formula  space group  method  fractional change in magnetic moment per fractional change in volume  bulk modulus (K) [GPa]
Sr₂LaPtO₆  P2₁/c  r²SCAN  0.11  133
Sc₆CoRu  I4/mmm  r²SCAN  0.37  72.8
YbMo₂Al₄  I4/mmm  r²SCAN  -0.03  134
Ag₄HfF₁₀  I4/m  r²SCAN  0.11  88.4
CuMg₆CoO₈  P4/mmm  r²SCAN+U  0.13  174
MnNi₅  Cmmm  r²SCAN  0.57  197
Nb₃Co₄B₇  Cmcm  r²SCAN  5.23  296
CrCo₅As  P4/mmm  r²SCAN  1.81  154